Simulation summary

Calculations on V₆Mo₅Ir [Immm] with r2SCAN yield a modulus of elasticity in shear of 105 GPa, a tensile modulus of 275 GPa, a Poisson's ratio σ of 0.32, a volumetric mass density of 9.56 g/cc, a bulk modulus under hydrostatic loading of 250 GPa and a universal anisotropy index A^U of 0.44.

Calculations on CrHf₃S₈ [R3̄m] with r2SCAN+rVV10 yield a modulus of elasticity in shear of 15.5 GPa, a tensile modulus of 41.1 GPa, a Poisson's ratio σ of 0.33, a volumetric mass density of 5.41 g/cc, a bulk modulus under hydrostatic loading of 33.2 GPa and a universal anisotropy index A^U of 12.

Calculations on NaPrPb [Pnma] with r2SCAN yield a modulus of elasticity in shear of 23 GPa and a tensile modulus of 58 GPa.

With r2SCAN+U, we obtain for MgVSiO₄ [Imma] a modulus of elasticity in shear of 102 GPa and a tensile modulus of 258 GPa.